Calculated properties

We ran r2SCAN on a dilute In impurity in α-titanium (P6$_3$/mmc) (remark: it replaces Ti) and found that its dissolution energy from the elemental solute is -0.53 eV, its enthalpy of solution at saturation is 0.25 eV, its volume change is 3.6 Å³ per solute atom and its binding energy E$_b$ of the most strongly bound adjacent solute–vacancy pair is 0.22 eV.
We ran r²SCAN+U on AgCr(PO$_4$)$_2$ (P$\bar{1}$) (temp. 600 K) and found that its single-grain lattice thermal conductivity κ$_l$ (a axis, 100 nm grain) is 2.2 W/mK, its lattice thermal conductivity along the b axis within a single 100 nm grain is 3.1 W/mK and its lattice thermal conductivity κ$_L$ of an individual 100 nm crystallite along the c axis is 2.0 W/mK.
When NbPd9Ga2 (P4/mmm) is calculated with r2SCAN, the optical dielectric constant (real part, 633 nm) is -1.4 and the ε$_2$ at 633 nm is 41.
When 50B$_2$O$_3$-32Y$_2$O$_3$-18Al$_2$O$_3$ glass (mol%) is calculated with r²SCAN+rVV10 (remark: a learned potential made the glass), the high-frequency dielectric constant ε$_∞$ is 2.95 and the ε$_s$ is 9.20.
We ran r²SCAN+rVV10 with HSE06 band edges on N on Sb's site in KSb (P21/c) (site 4e at 0.32 0.6 0.29, in the growth that favours it most) and found that its formation energy at the VBM for charge state +2 is 2.83 eV, its formation energy at the VBM for charge state +1 is 2.54 eV, its formation energy at the VBM for charge state 0 is 2.75 eV, its formation energy at the VBM for charge state -1 is 3.90 eV and its formation energy at the VBM for charge state -2 is 5.46 eV.
When Mg$_2$Au$_5$Ga (I4/mmm) is calculated with r2SCAN, the V/N is 17 Å3/atom.
We ran HSE06+D3(BJ) on ScBi$_3$Se$_6$ (R3m) and found that its theoretical energy band gap is 1.2 eV.
When S vacancy in Mg2ZnS3 (Cc) (site 4a at 0.38 0.08 0.13, in the growth that favours it most) is calculated with r²SCAN with HSE06 band edges, the formation energy at the VBM for charge state +2 is -1.87 eV, the formation energy at the VBM for charge state +1 is 0.44 eV, the formation energy at the VBM for charge state 0 is 2.52 eV, the formation energy at the VBM for charge state -1 is 6.25 eV and the formation energy at the VBM for charge state -2 is 10.22 eV.
When C$_2$H$_{10}$BN (P2$_1$/c) (at a pressure of 3 GPa) is calculated with r²SCAN+D3(BJ) (remark: doubtful: two programs disagree under rVV10), the harmonic mean of the directional hole effective masses is 2.982 m₀.
As measured, SnO2 (rutile, P42/mnm) has a formation enthalpy of -138.8 kcal/mol. We ran r2SCAN on stannic oxide (Pbca) and found that its ΔE$_f$ is -1.7 eV per atom.
When Y$_6$Ge$_2$SbTe$_3$ (C2/m) is calculated with r²SCAN+rVV10, the orbital-resolved DOS at E$_F$ for Y 4d (eV⁻¹ per Y atom) is 0.32, the orbital-resolved DOS at E$_F$ for Ge 4s (eV⁻¹ per Ge atom) is 0.001, the orbital-resolved DOS at E$_F$ for Ge 4p (eV⁻¹ per Ge atom) is 0.064, the orbital-resolved DOS at E$_F$ for Sb 5s (eV⁻¹ per Sb atom) is 0.001, the orbital-resolved DOS at E$_F$ for Sb 5p (eV⁻¹ per Sb atom) is 0.059 and the orbital-resolved DOS at E$_F$ for Te 5s (eV⁻¹ per Te atom) is 0.001.
When VP on AlGaN2(0001) is calculated with r²SCAN with HSE06 band edges (remark: this method failed its lab check), the n-type barrier height is 2.24 eV and the p-type barrier height is 1.94 eV.
We ran HSE06 on MgAu2 (Cmcm) and found that its theoretical energy band gap is 0.0 eV.
When Cr$_2$Co$_4$Ga$_7$ (R$\bar{3}$m) is calculated with r2SCAN (remark: the magnetic order is undecided), the largest atomic magnetic moment is 2.97 μ_B, the saturation magnetic polarisation J$_s$ is 0.00 T, the absolute spin polarisation at the Fermi level is 0.00 % and the min(E$_{non}$-FM) − E$_{FM}$ is -2 meV per magnetic atom.
When K$_4$Ce$_3$AgS$_8$ (R$\bar{3}$m) is calculated with r²SCAN+rVV10, the on-site magnetic moment m_Ce is 0.40 μ_B.
When Y3Mg3Rh2Al (P-62m) is calculated with r2SCAN, the CIELAB lightness L* is 82, the redness (a*) is 0.00, the b* value is -1 and the CIELAB chroma C* is 1.